NbMoCr2N2 in P4mm
functional: SevenNet-l3i5 (machine-learned potential)
unit cell volume: 67.13 Å³
number of formula units Z: 1

alpha-VSr$_{2}$O$_{4}$
functional: r2SCAN
unit cell volume: 183.8 Å³
number of atoms in the cell: 14

Co$_{2}$Ca$_{2}$BC in Imma
functional: SevenNet-0 (machine-learned potential)
unit cell volume (24 atoms): 410.9 Å³

mullite-type Fe$_{4}$Bi$_{2}$O$_{9}$
functional: r²SCANh
unit cell volume (30 atoms): 405.0 Å³